Crystal & Space group & Functional & Remark & Result \\
\hline
trigonal MoNbSSe$_{3}$ & P3m1 & r2SCAN+D3(BJ) & - & volume of the unit cell 123.4 Å³; number of formula units Z 1; volume per atom 20.57 Å³ \\
BaRh6Si4 & P-6m2 & r2SCAN & - & volume of the unit cell 166.1 Å³; number of formula units Z 1 \\
monoclinic CsHTe$_{3}$ & P2$_{1}$ & r2SCAN+SOC & - & volume of the unit cell 409.0 Å³; number of formula units Z 2 \\
tetragonal SnPt$_{9}$Zr$_{2}$ & P4/mmm & r2SCAN & - & volume of the unit cell 195.5 Å³; number of formula units Z 1 \\
monoclinic AlGa$_{3}$N$_{2}$As$_{2}$ & Cm & HSE06 & - & volume of the unit cell 262.8 Å³; number of formula units Z 2 \\
SiO2 & C2/c & PET-OMAD-S+D3(BJ) (machine-learned potential) & - & volume of the unit cell 333.0 Å³; number of formula units Z 8; volume per atom 13.87 Å³ \\
orthorhombic V$_{4}$MnN$_{5}$ & Cmcm & r2SCAN & - & volume of the unit cell (40 atoms) 344.4 Å³ \\
orthorhombic ordered Zr$_{0.5}$Ti$_{0.5}$O$_{2}$ & P2$_{1}$2$_{1}$2 & PBE & - & volume of the unit cell 139.5 Å³; number of atoms in the cell 12 \\
rocksalt ScS & Fm-3m & CHGNet 0.3.0 (machine-learned potential) & - & volume of the unit cell 142.8 Å³; number of formula units Z 4 \\
rhombohedral CrKSe$_{2}$ & R-3m & r2SCAN & - & volume of the unit cell (hexagonal axes, 12 atoms) 282.4 Å³ \\
Na2FeTiO4 & P2/m & r2SCAN & - & volume of the unit cell 85.28 Å³; number of formula units Z 1 \\
Cs2Ge2O3 & I213 & r2SCAN+rVV10 & - & volume of the unit cell (28 atoms) 620.2 Å³ \\
CO2 & Cc & MACE-MPA-0 (machine-learned potential) & - & volume of the unit cell (Z = 8) 199.8 Å³ \\
orthorhombic RhMg$_{2}$Ca & Pnma & r2SCAN & - & volume of the unit cell 348.8 Å³; number of formula units Z 4 \\
rhombohedral W$_{2}$Li$_{3}$N$_{4}$ & R-3m & r2SCAN & - & volume of the unit cell (hexagonal axes, 27 atoms) 267.8 Å³ \\
Ag2Hg3Cl4Br & R3m & PBE & - & volume of the unit cell (hexagonal axes, 30 atoms) 1053 Å³; volume per atom 35.09 Å³ \\
monoclinic SnIrS$_{4}$ & C2/m & r2SCAN+D3(BJ) & - & volume of the unit cell (Z = 2) 243.2 Å³ \\
cubic CuNi$_{3}$O & Pm-3m & PET-OMat-S (machine-learned potential) & - & volume of the unit cell 57.98 Å³; number of atoms in the cell 5 \\
orthorhombic AlB$_{6}$N$_{7}$ & Fmm2 & SevenNet-l3i5+D3(BJ) (machine-learned potential) & - & volume of the unit cell (56 atoms) 547.9 Å³ \\
trigonal CdMg$_{2}$SeS$_{2}$ & P3m1 & r2SCAN+rVV10 & - & volume of the unit cell 115.6 Å³; number of formula units Z 1 \\
fcc Fe & Fm-3m & r2SCAN & not the ground state; doubtful & volume of the unit cell 48.30 Å³; number of atoms in the cell 4; volume per atom 12.07 Å³ \\
Cu2Au2SnPbO4 & C2 & PBEsol+D3(BJ)+U & - & volume of the unit cell 292.6 Å³; number of formula units Z 2; volume per atom 14.63 Å³ \\
orthorhombic In$_{2}$MgSiN$_{4}$ & Pmn2$_{1}$ & r2SCAN & - & volume of the unit cell (16 atoms) 207.0 Å³ \\
C15 LaRu2 & Fd-3m & SCAN & - & volume of the unit cell (24 atoms) 447.8 Å³ \\
monoclinic Al$_{3}$P$_{2}$As & C2/c & PBEsol & - & volume of the unit cell 400.5 Å³; number of formula units Z 4; volume per atom 16.69 Å³ \\
tetragonal GaGeSbTe$_{4}$ & I-4m2 & PET-OMAD-S (machine-learned potential) & - & volume of the unit cell (Z = 2) 395.2 Å³ \\
monoclinic MgErNaCl$_{6}$ & Cc & r2SCAN+rVV10 & - & volume of the unit cell (36 atoms) 887.0 Å³ \\
VMnAs & Pnma & r2SCAN & - & volume of the unit cell 175.8 Å³; number of formula units Z 4 \\
RuAgCu2 & Pmm2 & LDA & - & volume of the unit cell (4 atoms) 52.02 Å³ \\
orthorhombic ordered Sn$_{0.2}$Si$_{0.8}$ & Imma & PET-OMAD-S (machine-learned potential) & - & volume of the unit cell 449.6 Å³; number of atoms in the cell 20; volume per atom 22.48 Å³ \\
HgGaAlSeTe3 & P1 & mBEEF & - & volume of the unit cell (Z = 1) 223.4 Å³; volume per atom 31.92 Å³ \\
GdCo2Ge2 & I4/mmm & r2SCAN & - & volume of the unit cell 157.2 Å³; number of atoms in the cell 10 \\